When CsInSe (P4/nmm, no. 129) is calculated with HSE06, the density ρ is 4.657 g cm⁻³, the average distance from each atom to its closest neighbor is 3.397 Å, the lattice parameter a is 5.182 Å, the cell parameter along the c axis is 8.676 Å and the mean distance d_avg of the 12 nearest atoms from the In site is 3.634 Å. When PaC2 (I4/mmm) is calculated with r2SCAN (remark: elastically unstable), the density ρ is 10.6 g cm⁻³.